Calculated properties

[r²SCAN] ordered K0.5Na0.5BeSb [P-6m2]: cell volume V (6 atoms) = 154.1 Å³
[EAM (force field)] WAg [Pmma]: cell volume V (Z = 2) = 69.76 Å³
[vdW-DF2] W4SeTe7 [P3m1]: cell volume V = 351.8 Å³, number of formula units Z = 1
[r²SCAN] Ga3RhSr [P63/mmc]: cell volume V (Z = 2) = 199.5 Å³
[r2SCAN+rVV10] Hg3GaBr4 [P-1]: cell volume V = 476.6 Å³, number of formula units Z = 2, volume per atom = 29.79 Å³
[LDA] Hf3Ni4Ge4 [Immm]: cell volume V (22 atoms) = 309.5 Å³
[r²SCAN] PmAgCr2O8 [I-4m2]: cell volume V = 335.3 Å³, number of atoms in the cell = 24
[r2SCANh] WAg2Se4 [I-42m]: cell volume V = 396.9 Å³, number of atoms in the cell = 14
[r²SCAN] GeC [R-3m]: cell volume V (hexagonal axes, 12 atoms) = 148.1 Å³
[r2SCAN+rVV10] GeTeS [I-42d]: cell volume V (Z = 32) = 2922 Å³, volume per atom = 30.44 Å³
[CHGNet 0.3.0 (machine-learned potential)] wurtzite ZnTe: cell volume V = 118.5 Å³, number of atoms in the cell = 4
[GGA-PBEsol] LaIn2NaP2 [P-3m1]: cell volume V = 132.9 Å³, number of formula units Z = 1, volume per atom = 22.15 Å³
[r2SCAN+rVV10] Al2BiAs [I-42d]: cell volume V (Z = 4) = 429.4 Å³
[GFN1-xTB (tight binding)] PtNiCo2Si8 [P2/m]: cell volume V = 178.5 Å³, number of atoms in the cell = 12, volume per atom = 14.88 Å³
[r²SCAN] AgLi2PO4 [I-42m]: cell volume V = 172.8 Å³, number of atoms in the cell = 16, volume per atom = 10.80 Å³
[r2SCAN+D4] GaBiTe [R-3m]: cell volume V (hexagonal axes) = 608.9 Å³, number of atoms in the cell = 18, volume per atom = 33.83 Å³
[GGA-PBEsol] Au2YMg2 [I4/mmm]: cell volume V = 209.3 Å³, number of formula units Z = 2
[MACE-MPA-0 (machine-learned potential)] K2Cs [P63/mmc]: cell volume V (Z = 4) = 1042 Å³, volume per atom = 86.82 Å³
[r²SCAN] Ti2TaNbCu4 [P4/mmm]: cell volume V = 116.8 Å³, number of formula units Z = 1, volume per atom = 14.60 Å³
[r²SCAN] BeAlB3O7 [P-43m]: cell volume V = 386.4 Å³, number of atoms in the cell = 48, volume per atom = 8.050 Å³
[LDA] TiCaO3 [R-3]: cell volume V (hexagonal axes, 30 atoms) = 349.2 Å³
[HSE] TeO3 [Fd-3m]: cell volume V = 995.8 Å³, number of formula units Z = 16, volume per atom = 15.56 Å³
[r²SCAN] Ta4Ba5O15 [P-3m1]: cell volume V = 345.1 Å³, number of atoms in the cell = 24
[GGA-PBEsol] Cd2GeSe4 [I-4]: cell volume V (14 atoms) = 362.5 Å³, volume per atom = 25.89 Å³